r²SCAN run on NaLi3Sr2S4 [Cm] finished: hole conductivity effective mass (directional harmonic mean) = 0.774 m0
vdW-DF-cx run on Sr2MgH6 [P-3m1], +2% uniaxial strain along [11-20], other dimensions held (remark: doubtful) finished: hole conductivity effective mass (directional harmonic mean) = 0.505 m0